DFT results

| Compound | Space group | Method | Ordinary-ray index of refraction at a wavelength of 589 nm | n_c(589 nm) |
|---|---|---|---|---|
| TlLaSe2 | P63/mmc | r²SCAN+rVV10 shifted to the HSE06 gap | 2.87 | 2.90 |